At the MACE-MPA-0 (machine-learned potential) level, Ti2Co3NiSiGe3 in P1, #1 shows a unit cell volume of 138.4 Å³ and a number of atoms in the cell of 10.

According to DFT-HSE06, ZnSe in I4/m, #87 has a unit cell volume of 440.6 Å³ and a number of atoms in the cell of 16.

At the DFT-PBEsol level, Al2TeSe4 in I4/m shows a unit cell volume of 351.4 Å³ and a number of formula units Z of 2.

At the PET-OMat-S (machine-learned potential) level, MnCo3 in P-6m2, #187 shows a unit cell volume (Z = 1) of 42.56 Å³.

At the r2SCAN+rVV10 level, TlC3F in P-3m1, #164 shows a unit cell volume (10 atoms) of 158.8 Å³.

According to DFT-r2SCAN, LaScZn2 in Fm-3m has a unit cell volume (Z = 4) of 364.2 Å³.

At the DFT-PBEsol level, Sr2UZnO6 in Fm-3m, #225 shows a unit cell volume (40 atoms) of 553.3 Å³.

At the DFT-r2SCAN level, Li2CdSiS2Se2 in Cc, #9 shows a unit cell volume (Z = 4) of 707.9 Å³.

At the DFT-r2SCAN level, In3N in P3m1, #156 shows a unit cell volume of 1692 Å³ and a number of formula units Z of 20.

At the r2SCAN+rVV10 level, RbAu4Bi4 in P4_2/nmc, #137 shows a unit cell volume (18 atoms) of 504.4 Å³.

At the DFT-HSE06 level, Ni3Sb in P6_3/mmc, #194 shows a unit cell volume of 99.68 Å³ and a number of formula units Z of 2.

According to DFT-r2SCAN, Ta2Ru3VN6 in P-6m2, #187 has a unit cell volume of 123.7 Å³, a number of atoms in the cell of 12 and a volume per atom of 10.31 Å³.

At the DFT (LDA) level, SnZr3 in I4/mmm, #139 shows a unit cell volume of 169.8 Å³ and a number of atoms in the cell of 8.

At the PET-OMAD-S+D3(BJ) (machine-learned potential) level, stibnite Sb2S3 in Pnma shows a unit cell volume of 435.3 Å³, a number of formula units Z of 4 and a volume per atom of 21.76 Å³.

According to DFT-HSE06, BaPb2O3 in Immm has a unit cell volume of 225.7 Å³, a number of formula units Z of 2 and a volume per atom of 18.80 Å³.

At the r2SCAN+rVV10 level, CsTlTe3 in P2_1/c, #14 shows a unit cell volume of 840.2 Å³ and a number of formula units Z of 4.

At the r2SCAN+U level, CoRuO2(BO3) in P2_1/c, #14 shows a unit cell volume of 335.0 Å³ and a number of formula units Z of 4.

At the r2SCAN+D3(BJ) level, AsS2 in P21 shows a unit cell volume of 543.2 Å³ and a number of atoms in the cell of 24.

According to DFT-PBEsol, CuIn4 in Ccce has a unit cell volume of 452.3 Å³, a number of atoms in the cell of 20 and a volume per atom of 22.61 Å³.

At the DFT-r2SCAN level, Ge5Si in Imm2, #44 shows a unit cell volume of 267.7 Å³ and a number of formula units Z of 2.

According to SevenNet-l3i5 (machine-learned potential), Co2Si3 in P-3m1, #164 has a unit cell volume (5 atoms) of 59.95 Å³ and a volume per atom of 11.99 Å³.

At the DFT-r2SCAN level, MgMn4S5 in R-3m, #166 shows a unit cell volume (hexagonal axes) of 521.1 Å³ and a number of formula units Z of 3.

At the BEEF-vdW level, Zr2TiTe2 in Cmcm, #63 shows a unit cell volume (20 atoms) of 508.8 Å³.

According to PET-OMAD-S (machine-learned potential), BaCaRe2H18 in P-3m1 has a unit cell volume (22 atoms) of 195.8 Å³.

According to DFT-PBEsol, AlB2-type TiB2 in P6/mmm, #191 has a unit cell volume (Z = 1) of 25.11 Å³ and a volume per atom of 8.371 Å³.

According to r2SCAN+U, Ba2CrTaO6 in Fm-3m, #225 has a unit cell volume of 523.6 Å³ and a number of atoms in the cell of 40.

According to PET-OMat-S (machine-learned potential), FeAu5 in Cmmm, #65 has a unit cell volume of 206.1 Å³, a number of atoms in the cell of 12 and a volume per atom of 17.17 Å³.

At the DFT-PBEsol level, ZrAl in Pm-3m shows a unit cell volume (2 atoms) of 37.76 Å³ and a volume per atom of 18.88 Å³.

According to DFT-PBEsol, Sr2PdGe in Amm2, #38 has a unit cell volume (8 atoms) of 224.3 Å³ and a volume per atom of 28.04 Å³.

According to DFT-PBEsol, ZrTiBSe in P-6m2, #187 has a unit cell volume of 123.6 Å³ and a number of atoms in the cell of 8.

According to HSEsol, cinnabar (HgS) in P3121 has a unit cell volume (6 atoms) of 143.3 Å³.

According to DFT-PBEsol, ScInO3 in R3c has a unit cell volume (hexagonal axes, Z = 6) of 364.3 Å³.